First-principles data

formula  symmetry  case  functional  result
TiNb₄C₄  I4/m, no. 87  (0 0 1) surface plane, 8.9 Å film  r2SCAN meta-GGA  mean NN distance 2.117 Å; slab thickness d between the centres of the outermost atoms 6.853 Å; shortest interatomic distance 2.095 Å
Zr₄Nb₃  I4/mmm, no. 139  on the lattice of Ta4Nb3  r2SCAN meta-GGA  mean NN distance 2.842 Å; avg. NN distance at the Zr site (8 neighbors) 2.875 Å
LiBa₄TaNb₂O₁₂  I4/mmm, no. 139  on the lattice of LiSr4TaNb2O12  HSE06 hybrid DFT  mean NN distance 2.127 Å; avg. NN distance at the Ba site (12 neighbors) 2.842 Å
SnSeTe  P-3m1, no. 164  on the lattice of TiSeTe  rVV10  mean NN distance 2.853 Å; avg. NN distance at the Sn site (6 neighbors) 2.853 Å
Ti₄Rh₅Al  P4/mmm, no. 123  (1 0 1) surface plane, 8.6 Å film  r2SCAN meta-GGA  mean NN distance 2.527 Å; slab thickness d between the centres of the outermost atoms 8.110 Å; shortest interatomic distance 2.456 Å
PbTe  P63/mmc  +1.6% uniaxial strain along [11-20], other dimensions held  HSE06 hybrid DFT  mean NN distance 3.293 Å; shortest center-to-vertex distance in the Te coordination polyhedron 3.293 Å; maximum distance from Te to its first-shell neighbors 3.299 Å
Mn₄Ru₃Al  Immm, no. 71  on the lattice of Mn4Fe3Al  DFT (PBEsol)  mean NN distance 2.377 Å; avg. NN distance at the Ru site (14 neighbors) 2.593 Å
Co₆BSn₂  P-62m, no. 189  on the lattice of Co6BGe2  DFT (PBEsol)  mean NN distance 2.185 Å; avg. NN distance at the Sn site (11 neighbors) 2.508 Å
Fe₂NiB  Pnma, no. 62  +1.5% shear strain between [001] and [100]  DFT (PBEsol)  mean NN distance 2.035 Å; shortest center-to-vertex distance in the B coordination polyhedron 2.003 Å; maximum distance from B to its first-shell neighbors 2.225 Å
Heusler MnCo₂Ge  -  +1.6% uniaxial strain along [111], other dimensions held  r2SCAN meta-GGA  mean NN distance 2.466 Å; shortest center-to-vertex distance in the Mn coordination polyhedron 2.467 Å; maximum distance from Mn to its first-shell neighbors 2.498 Å
Ta₂O₅  Cmmm, no. 65  +3.6% shear strain between [001] and [100]  HSE06 hybrid DFT  mean NN distance 1.931 Å; shortest center-to-vertex distance in the Ta coordination polyhedron 1.897 Å; maximum distance from Ta to its first-shell neighbors 2.197 Å
Ti₄N  Cmce, no. 64  on the lattice of Zr4N  r2SCAN meta-GGA  mean NN distance 2.125 Å; avg. 1NN shell distance (Ti site) 2.154 Å
NpAsS  P4/nmm, no. 129  (1 0 0) surface plane, 3.8 Å film  DFT (PBEsol)  mean NN distance 2.597 Å; slab thickness d between the centres of the outermost atoms 3.103 Å; shortest interatomic distance 2.540 Å
BeTe  F-43m, no. 216  +2.4% uniaxial strain along [110], other dimensions held  HSE06 hybrid DFT  mean NN distance 2.446 Å; shortest center-to-vertex distance in the Be coordination polyhedron 2.446 Å; maximum distance from Be to its first-shell neighbors 2.469 Å
MoNi₃  P6₃/mmc, no. 194  (10-10) surface plane, 4.3 Å film  r2SCAN meta-GGA  mean NN distance 2.408 Å; slab thickness d between the centres of the outermost atoms 2.389 Å; shortest interatomic distance 2.404 Å
InTa₃Bi₅  P6/mmm, no. 191  on the lattice of InTi3Bi5  r2SCAN meta-GGA  mean NN distance 3.050 Å; avg. NN distance at the Ta site (10 neighbors) 2.933 Å
Gd₂CuO₄  I4/mmm, no. 139  (1 0 0) surface plane, 5.8 Å film  DFT (PBEsol)  mean NN distance 2.068 Å; slab thickness d between the centres of the outermost atoms 3.940 Å; shortest interatomic distance 1.874 Å
RbAgRuCl₆  P312, no. 149  on the lattice of KAgRuCl6  r2SCAN meta-GGA  mean NN distance 2.460 Å; avg. NN distance at the Rb site (6 neighbors) 3.150 Å
Sr₃TaVO₈  R3m, no. 160  on the lattice of Sr3VAsO8  r2SCAN meta-GGA  mean NN distance 1.922 Å; avg. NN distance at the Ta site (4 neighbors) 1.825 Å
Fe₂CoNi₃  Cmmm, no. 65  (0 1 0) surface plane, 15.7 Å film  r2SCAN meta-GGA  mean NN distance 2.455 Å; slab thickness d between the centres of the outermost atoms 14.06 Å; shortest interatomic distance 2.430 Å
MoS3  Imma  +2% biaxial strain in the (001) plane, other dimensions held  r2SCAN meta-GGA  mean NN distance 2.260 Å; shortest center-to-vertex distance in the Mo coordination polyhedron 2.333 Å; maximum distance from Mo to its first-shell neighbors 2.434 Å
ψ-Au₃In₂  -  +1.6% biaxial strain in the (10-10) plane, other dimensions held  r2SCAN meta-GGA  mean NN distance 2.805 Å; shortest center-to-vertex distance in the Au coordination polyhedron 2.778 Å; maximum distance from Au to its first-shell neighbors 3.008 Å
Co₄ZrTaSi₄  Cmmm, no. 65  +1.6% biaxial strain in the (001) plane, other dimensions held  r2SCAN meta-GGA  mean NN distance 2.353 Å; shortest center-to-vertex distance in the Ta coordination polyhedron 2.844 Å; maximum distance from Ta to its first-shell neighbors 3.054 Å
Cu₂GeS₃  Imm2, no. 44  +4.5% biaxial strain in the (100) plane, other dimensions held  r2SCAN meta-GGA  mean NN distance 2.308 Å; shortest center-to-vertex distance in the Ge coordination polyhedron 2.259 Å; maximum distance from Ge to its first-shell neighbors 2.402 Å